[PBEsol+DMFT] orthorhombic Co1 Cu8 in Immm: γ = 35.253 mJ/(mol K²)